{"compound": "AlCuSiSe4", "space_group": "I-4, #82", "method": "r2SCAN+rVV10", "unit-cell volume (Z = 2) [Å³]": 319.1}
{"compound": "LiInS2", "space_group": "Pna21", "method": "PBE0", "volume of the conventional unit cell (16 atoms) [Å³]": 365.4}
{"compound": "Cu2SiSe3", "space_group": "Cmc21, #36", "method": "DFT-PBEsol", "unit cell volume (24 atoms) [Å³]": 488.1}
{"compound": "AsP3Se6", "space_group": "Cm, #8", "method": "HSE06+D3", "unit cell volume [Å³]": 461.4, "number of formula units Z": 2, "volume per atom [Å³]": 23.07}
{"compound": "Au3K2CsBr6", "space_group": "C2/m, #12", "method": "DFT-HSE06", "cell volume (24 atoms) [Å³]": 1193}
{"compound": "Fr3As2Cl9", "space_group": "Pnma, #62", "method": "DFT-r2SCAN", "unit cell volume [Å³]": 1782, "number of formula units Z": 4}
{"compound": "AlCo2Ba2F11", "space_group": "P32, #145", "method": "r2SCAN+U", "unit cell volume [Å³]": 655.7, "number of formula units Z": 3}
{"compound": "Ti2As", "space_group": "P-62m, #189", "method": "BEEF-vdW", "volume of the conventional unit cell [Å³]": 145.2, "number of formula units Z": 3}